- Fe$_2$Tl$_3$Cl$_9$ (space group No. 164): PBE+U volume 26.9 Å³/atom
- Ag$_3$I$_2$Br (space group No. 71): r²SCAN+rVV10 net magnetization 0.00 μB per atom
- BiRh$_6$SbAs$_3$ (space group No. 187): DFT-PBE net magnetization 0.00 μB per atom
- CrCuF$_5$ (space group No. 15): r²SCAN+U volume 12.1 Å³/atom